* VRu5 (Cmmm): DFT (PBEsol) V/N 13 A^3/atom
* Pa6NpN12 (R-3): DFT (r2SCAN) largest spin magnetic moment in an atom-centered sphere 1.11 Bohr magnetons
* Y3Ge5Br (Cmcm): r2SCAN+rVV10 calculated energy band gap 0.0 eV
* VFe8 (I4/mmm): DFT (r2SCAN) interband part of Im ε(ω) at a photon energy of 3 eV 19, interband part of Im ε(ω) at a photon energy of 5 eV 6.3
* Co4Ge (C2/c), ferromagnetic: DFT (r2SCAN) average DOS within approximately ±0.2 eV of the Fermi level 0.625 states/eV per atom, spin polarisation near the Fermi level -49.05 %, maximum local spin moment 1.806 Bohr magnetons
* AuSb (P2_1/m): hybrid DFT (HSE06) average DOS within approximately ±0.2 eV of the Fermi level 0.358 states/eV per atom, mean carrier speed at the Fermi energy 12.06 10⁵ m/s
* Ga2AlN3 (I-4m2), neutral N vacancy: r2SCAN+rVV10 total magnetic moment difference (cell with one vacancy minus perfect cell) 1 Bohr magnetons
* KF·2H2O (Pmc2_1): r2SCAN with spin–orbit coupling r2SCAN E_g w/ SOC 5.98 eV